Calculated properties

Formula	Space group	System	Method	Linear specific heat coefficient γ [mJ/(mol K²)]
NbIrZn	P-6m2	-	PBEsol+DMFT	4.866
Mo6Co	R-3m	P = 1.5 GPa	PBEsol+DMFT	58.065